orthorhombic Ga3Co2Tm (Cmcm) by DFT (r2SCAN) -> formation energy from the elements -0.39 eV atom⁻¹
Bi7Ti4TaO21 (C2) by r2SCAN shifted to the HSE06 gap -> long-wavelength limit of the optical refractive index n∞ 2.36, electronic dielectric constant 5.55, real refractive index (589 nm) 2.44, long-wavelength birefringence 0.050, double refraction for 589 nm light 0.059, Abbe number Vd 23
monoclinic TiGeSi (C2/c) by DFT (r2SCAN) -> average linear thermal expansion coefficient at 1000 K 12.4 ppm/°C, average linear thermal expansion coefficient at 1300 K 12.5 ppm/°C
cubic AuV6Sb (Pm-3) by DFT (r2SCAN) -> magnitude of the spin contribution to the vanadium magnetic moment in the presence of SOC 1.34 μB
monoclinic GaNi2Y2 (C2/c) by DFT (r2SCAN) -> Y 4d PDOS at EF (states/eV/Y atom) 0.76, Ni 3d PDOS at EF (states/eV/Ni atom) 0.49, Ga 4s PDOS at EF (states/eV/Ga atom) 0.030, Ga 4p PDOS at EF (states/eV/Ga atom) 0.64
orthorhombic Mg2BN2Cl (Pbca), calculated at 600 K by DFT (r2SCAN) -> intragranular κ_lat along the a axis (grain size 100 nm) 1.3 W/(m·K), κL along b in a single 100 nm grain 1.6 W/(m·K), intragrain lattice thermal conductivity along c for a grain size of 100 nm 1.6 W/(m·K)
tetragonal Mo3Ta3N4 (P4mm) by r2SCAN+rVV10 -> width of the photon-energy range with indefinite permittivity 0.15 eV, CIELAB chroma 4, color coordinate L* 77, a* 0.00, b* value 4, smallest principal plasma frequency ħω_p 1.27 eV
monoclinic Y4BaSi5O17 (P2_1/m) by DFT (r2SCAN) -> incompressibility 118 GPa
Zn3(AsO4)2·4H2O (P-1) by r2SCAN+rVV10 -> G-modulus 26 GPa, Young's modulus 67 GPa
BaCaPtO3 (C2/m) by DFT (r2SCAN) -> conduction-band effective mass along b 0.15 m_0, conduction-band effective mass at 20° from [101] 22 m_0, conduction-band effective mass at 13° from [10−1] 40 m_0
tetragonal IrRuCaSi2 (I-4m2) by MACE-MPA-0 (machine-learned potential) -> lowest optical-branch frequency at the BZ center (negative for an imaginary mode) 141.3 1/cm
a-SiB4.2C4.8 (ρ = 2.847 g/cm³) by r2SCAN+rVV10 (remark: a learned potential made the glass; the glass is under strong stress; this method failed its lab check; its conductivities tend to be low) -> Allen-Feldman thermal conductivity at 100 K 0.489 W/(m·K), Allen-Feldman thermal conductivity at 150 K 0.879 W/(m·K), Allen-Feldman thermal conductivity at 200 K 1.23 W/(m·K), Allen-Feldman thermal conductivity at 250 K 1.52 W/(m·K), Allen-Feldman thermal conductivity at 400 K 2.06 W/(m·K), Allen-Feldman thermal conductivity at 500 K 2.26 W/(m·K)
CaSc2Te4 (P2/m), holes by HSE06 + SOC -> maximum PF/τ at 300 K with a Seebeck coefficient of at least 100 μV/K in magnitude 2.4 ×10¹⁰ W/(m K² s), maximum PF/τ at 600 K with a Seebeck coefficient of at least 100 μV/K in magnitude 9.7 ×10¹⁰ W/(m K² s)
triclinic C14H13CuN3OS (P-1) by r2SCAN+rVV10 -> Vzz at the Cu nucleus -4.81 ×10²¹ V/m², asymmetry parameter of the electric field gradient at Cu 0.87, Cu quadrupolar coupling constant CQ (absolute value) 25.6 MHz, position of the highest-frequency peak in the copper NQR spectrum 14.3 MHz, Vzz at the O nucleus 11.8 ×10²¹ V/m², asymmetry parameter of the electric field gradient at O 0.55
trigonal Cu2Mg2Ca3P4 (P-3m1), calculated at 300 K by DFT (r2SCAN) -> phonon frequency below which 50% of the heat is carried 83 1/cm, phonon frequency below which 90% of the heat is carried 167 1/cm
Ca2CdSnBr8 (P2/m) by r2SCAN+rVV10 shifted to the HSE06 gap -> absorption threshold for vertical transitions at α = 1 μm⁻¹ 3.93 eV, computed absorption onset energy minus bandgap 0.44 eV, absorption threshold for vertical transitions at α = 10 μm⁻¹ 4.02 eV, absorption coefficient at 589 nm from direct transitions 0.00 per μm, theoretical maximum power conversion efficiency of a 0.5 μm thick solar cell from direct absorption 0.1 %
rhombohedral AlCuPdLa (R3m) by DFT (r2SCAN) -> Vzz at the Al nucleus 3.30 ×10²¹ V/m², asymmetry parameter of the electric field gradient at Al 0.00, Al quadrupolar coupling constant CQ (absolute value) 11.7 MHz, position of the highest-frequency peak in the aluminum NQR spectrum 3.50 MHz
(10-10)-oriented hexagonal Ga3PtSr2 surface (P-6m2), top layer 2 Ga, then PtGa by DFT (r2SCAN) -> WF 4.04 eV
monoclinic ordered Cd0.5Hg0.5C2N2SeS (C2) by r2SCAN+D3(BJ)-ATM (remark: doubtful: it includes the strain energy of another functional's geometry) -> formation energy from the elements 0.16 eV atom⁻¹
a-La–Ge–Te–O (12.8 at.% La, 3.2 at.% Ge, 19.5 at.% Te and 64.5 at.% O) by r2SCAN+rVV10 (remark: a learned potential made the glass) -> ρ 5.531 g/cm^3, Young's modulus 47.071 GPa, mean number of nearest neighbours around a cation 5.123, average bond distance 2.241 Å, formation energy per atom (E_form) -2.100 eV atom⁻¹
IrPTe (Pca21) by DFT-PBEsol -> harmonic average of the effective mass of holes over crystal directions 0.419 m_0, G_VRH 106.7 GPa, Hill Young's modulus EH 265.2 GPa, ν (Hill average) 0.242, longitudinal acoustic velocity (polycrystalline average) 5.439 km/s
tetragonal Pd8SiS (P-4) by DFT-PBEsol -> magnetization M 0.00 μB/atom
KBaCuH4 (P21/m) by DFT (r2SCAN) -> m*h,b 0.99 m_0, hole effective mass along the a axis 4.0 m_0, effective hole mass along the ab-plane normal 45 m_0
tetragonal Sn3Au4AgCa2 (P-4m2) by DFT (r2SCAN) -> Vzz at the Ca nucleus 0.58 ×10²¹ V/m², asymmetry parameter of the electric field gradient at Ca 0.33, Ca quadrupolar coupling constant CQ (absolute value) 0.571 MHz, position of the highest-frequency peak in the calcium NQR spectrum 0.121 MHz, Vzz at the Ag nucleus 5.15 ×10²¹ V/m², asymmetry parameter of the electric field gradient at Ag 0.00